First-principles data

| formula | symmetry | functional | result |
|---|---|---|---|
| β-InSe | - | rev-vdW-DF2 | cell volume V (8 atoms) 244.8 Å³; volume per atom 30.60 Å³ |
| HfRh2Pt | P4/mmm, #123 | r²SCAN | cell volume V (Z = 1) 61.20 Å³ |
| Ge2Ga2O5 | P-3m1, #164 | rVV10 | cell volume V 109.8 Å³; number of atoms in the cell 9 |
| NbZrTa2N4 | Pmm2, #25 | r²SCAN | cell volume V (Z = 1) 87.48 Å³; volume per atom 10.94 Å³ |